With r2SCAN shifted to the HSE06 gap, we obtain for TlBiW2O8 (thallium bismuth tungsten oxide) [No. 15] a threshold energy for direct absorption of 1 per micrometer of 3.87 eV, a calculated absorption onset relative to the band gap of 0.08 eV, a threshold energy for direct absorption of 10 per micrometer of 4.50 eV, a direct contribution to the absorption coefficient at 589 nm of 0.00 per μm and an ideal solar conversion efficiency of a 0.5 micron thick PV cell without phonon-assisted absorption of 0.1 %.
With r2SCAN+D4, we obtain for BiSbS3 [No. 62] an E_f of -0.38 eV per atom.
Calculations on La4CoO8 (lanthanum cobalt oxide) [No. 65] with r2SCAN+U shifted to the HSE06 gap yield a static index of refraction (electronic only) of 2.25, an ion-clamped dielectric constant of 5.08, a n(589 nm) of 2.37, a double refraction at long wavelengths of 0.084, a Δn at 589 nm of 0.108 and a threshold energy for direct absorption of 1 per micrometer of 2.66 eV.
Calculations on amorphous Ta80Y14Al6 oxide with r2SCAN+rVV10 (remark: a learned potential made the glass) yield a minimum thermal conductivity at 300 K (Cahill-Pohl model) of 0.77 W/(m K), a high-T Cahill-Watson-Pohl minimum thermal conductivity of 0.83 W/(m K), a P-wave velocity VP of 4.09 km s⁻¹ and a shear sound velocity of 2.22 km s⁻¹.